Calculated properties

## Al$_{2}$CoRu in Fm-3m
r2SCAN meta-GGA results
shear modulus: 128 GPa
Young's modulus: 311 GPa
Poisson ratio: 0.22
density: 7.17 g/cm³
hydrostatic bulk modulus: 184 GPa
universal anisotropy index: 0.04

## Mg$_{4}$Nb$_{2}$O$_{9}$ in P6$_{3}$/m
rVV10 results
computed smallest direct gap: 3.988 eV

## γ′-AlCu$_{3}$, (001) slab, top layer CuAl, then 2 Cu
r2SCAN meta-GGA results
outer atoms move out from slab middle (Cu): -0.16 Å
outer atoms move out from slab middle (Al): -0.12 Å

## Sc6ZnIn in P4/mmm
r2SCAN meta-GGA results
magnetisation: 0.19 T
spin polarisation at Fermi level: 70 %

## Sn2Zn3S3Se2 in R3m
DFT (PBEsol) results
energy of formation: -0.49 eV per atom

## HoK$_{2}$LaS$_{4}$ in P2/m
r²SCAN+rVV10 shifted to the HSE06 gap results
remark: 4f levels left out
onset of direct absorption at 1 per μm: 3.63 eV
computed onset above band gap: 0.35 eV
onset of direct absorption at 10 per μm: 3.89 eV
direct absorption at 589 nm: 0.00 per μm
efficiency of an ideal solar cell 0.5 μm thick by direct absorption: 0.8 %

## Sb$_{3}$SiZr$_{5}$ in P6$_{3}$/mcm, isolated Rh solute atom
r2SCAN meta-GGA results
remark: it replaces Si
heat of solution at saturation: 0.20 eV
change of volume: 1.6 Å³ per solute atom

## N$_{5}$Nd$_{4}$Zr in I4
r2SCAN meta-GGA results
volume: 16.1 Å³ per atom